Calculated properties

## TaSe2 bilayer
r2SCAN+rVV10 results
normal stiffness: 67.2 GPa/nm
shear stiffness: 21.8 GPa/nm
gap between the layers' outermost nuclei: 3.10 Å

## scandium ruthenium rhodium germanide (Sc3RuRh2Ge3) [Amm2], (011) facet, a half-occupied layer of Ge termination above Sc, Sc, Ge and Ru and, on the other side, a half-occupied layer of Ge termination above Rh
r²SCAN results
mean surface energy: 2.04 J/m²
mean tensile surface stress averaged over directions: 1.4 N/m

## ScHfNb intermetallic [P4/nmm]
r²SCAN results
field gradient's asymmetry (Nb): 0.00
quadrupole coupling size (Nb): 37.2 MHz
highest NQR line (Nb): 6.19 MHz

## amorphous Al71Nb29 oxide
r2SCAN+rVV10 results
remark: a learned potential made the glass
mean Born charge (Al): 3.00 e
mean Born charge (Nb): 5.26 e
mean Born charge (O): -2.05 e

## hexagonal Hf (0001)/orthorhombic PbZrO3 (100) interface
r2SCAN+rVV10 with HSE06 band edges results
remark: this method failed a lab check: a barrier's change between two metals on one substrate
electron barrier: 1.56 eV
hole barrier: 1.97 eV

## BiCuOSe (bismuth copper oxyselenide) [P4/nmm]
HSE06 + spin-orbit coupling results
undoped Seebeck coefficient with scattering by density of states (600 K): -560 μV/K
undoped Seebeck coefficient with scattering by density of states (900 K): -369 μV/K

## WGe2 (tungsten digermanide) [I4/mmm], electrons
HSE06 + spin-orbit coupling results
Seebeck coefficient at 900 K (doping 1e+18 per cm³): -19 μV/K
Seebeck coefficient at 900 K (doping 1e+19 per cm³): -19 μV/K
Seebeck coefficient at 900 K (doping 1e+20 per cm³): -22 μV/K
Seebeck coefficient at 900 K (doping 1e+21 per cm³): -42 μV/K

## aluminum tungsten oxide (AlWO4) [Cmmm], (100) facet, O termination above AlWO2, from the bulk band edges
HSE results
surface electron affinity: 5.61 eV

## MgCN2 (magnesium cyanamide) [R-3m], +1% uniaxial deformation along [0001], cell otherwise fixed
HSE results
calculated band gap: 5.04 eV

## lithium barium molybdenum nitride (LiBa4Mo2N7) [P2/c]
HSE results
calculated least direct gap: 2.89 eV
calculated band gap with spin-orbit coupling: 2.84 eV

## lithium gold iodide (Li4AuI5) [R3m]
r2SCAN+rVV10 results
energy above hull: 49 meV/atom
cohesive energy: 2.81 eV/atom
density: 4.42 g/cm³
formation energy with spin-orbit coupling: -1.032 eV/atom

## Rb2LiAsO4 [Cmc21]
r²SCAN results
electron Frohlich coupling: 3.64
electron polaron binding: 134 meV
electron polaron mass: 1.0 m_e
hole Frohlich coupling: 11.0
mean longitudinal polar phonon: 35 meV